Simulation summary

r2SCAN run on MgIr₄B₃ (No. 47), 193Ir Mössbauer spectrum finished: mean isomer shift δ with respect to metallic iridium = -0.33 mm/s
r2SCAN run on ZrNb₂N₃ (No. 187) finished: lattice parameter a = 3.028 Å, cell length c = 16.73 Å